Simulation summary

According to PET-OMat-S+D3(BJ) (machine-learned potential), In3AlP3Sb in Pmm2 has a lowest q = 0 optical phonon frequency ν_opt (minus sign if imaginary) of 57.87 1/cm.
According to SevenNet-l3i5 (machine-learned potential), In2AgCu3Au2 in C222, orthorhombic has a lowest q = 0 optical phonon frequency ν_opt (minus sign if imaginary) of 25.07 1/cm.